DFT results

formula; space group; functional; computed energy band gap [eV]; measured
SrO; P6_3/mmc, no. 194; B3PW91; 4.86; SrO (Fm-3m): band gap 5.8 eV